| crystal | space group | theory | bulk modulus [GPa] |
|---|---|---|---|
| YSc$_2$AlN$_4$ | R3m, no. 160 | PET-OMAD-S (machine-learned potential) | 196 |
| sodium bromite (NaBrO2) | P21/c | r2SCAN meta-GGA | 20 |